r2SCAN predicts that SrLaCuS3 [Pnma] has an energy above the hull (EAH) of 0.0 meV per atom, a cohesion energy of 5.06 eV per atom and a theoretical density of 4.77 g/cm^3.

r2SCAN predicts that tetragonal KCo2Se2 [I4/mmm] has an energy above the hull (EAH) of 45 meV per atom, a cohesion energy of 3.68 eV per atom and a theoretical density of 5.01 g/cm^3.